First-principles data

tetragonal CuBaSeF in P4/nmm, Mg_Cu center by r2SCAN with HSE06 band edges => transition level above valence band (+1/-1) 2.32 eV, transition level below conduction band (+1/-1) 0.23 eV
Li5TaO5 in C2/m, Co on Li's site, site 4i at 0.29 0 0.15 by hybrid DFT (HSE06) => transition level above valence band (+3/+2) 0.31 eV, transition level below conduction band (+3/+2) 5.05 eV, transition level above valence band (+2/+1) 1.61 eV, transition level below conduction band (+2/+1) 3.75 eV, transition level above valence band (+1/0) 4.19 eV, transition level below conduction band (+1/0) 1.18 eV